First-principles data

Formula	Space group	Functional	Real part ε1 of the complex permittivity for 633 nm light	Imaginary part of the dielectric constant at a wavelength of 633 nm
La2Mg4RhAg	Amm2	r²SCAN	-6.0	20
Mg2ZnGa3	Fmmm	r²SCAN	-15	46
CaCuZn4	Pmma	r²SCAN	-11	15
CaAg10Ga2	Fmmm	r²SCAN	-19	10
Y2PtB10	Pbam	r²SCAN	6.5	11
LaMg3Cu	P21/m	r²SCAN	-13	18
Sc2Pt2Ga3Si	Cm	r²SCAN	4.2	23
TiGa6	P63/mmc	r²SCAN	2.4	35
Nb2V3B6	Cmmm	r²SCAN	1.9	22
HoPtAs	P63/mmc	r²SCAN	3.3	14
Ca2Ag2Si	Immm	r²SCAN	-7.2	25
BaCu2Sb2	C2/m	r²SCAN	3.3	14
Y2Ag3Sn	Fmmm	r²SCAN	-4.6	12
MgIr2Ge	P4/mmm	r²SCAN	5.3	17
BaAg4Zn2	I4/mmm	r²SCAN	-9.7	21
La3Rh2PdSn3	P-62m	r²SCAN	3.2	22